Crystal, Space group, Functional, Result
TiVN2, Fd-3m, PBEsol, G 203 GPa; Young's modulus 503 GPa
BaVSbO6, P-31c, r²SCAN, G 38.0 GPa; Young's modulus 101 GPa; Poisson's ratio σ 0.33; theoretical density 5.04 g/cm^3; bulk modulus B 88.3 GPa; universal anisotropy index (5G_V/G_R + K_V/K_R − 6) 2.0